Computed values

Compound	Symmetry	Method	Average linear thermal expansion coefficient at 300 K [ppm/°C]	Grüneisen parameter at 300 K	Isobaric heat capacity at 300 K [J/(mol K)]	S(298.15 K) [J/(mol K)]
RuPt3	Pm-3m	GGA-PBEsol	7.897	2.528	101.76	149.72